Crystal	Symmetry	Method	Mean interatomic distance between bismuth and its 8 nearest neighbouring atoms [angstrom]	Mean interatomic distance between scandium and its 8 nearest neighbouring atoms [angstrom]
Bi3ScAs4O16	No. 3	r2SCAN	2.473	2.309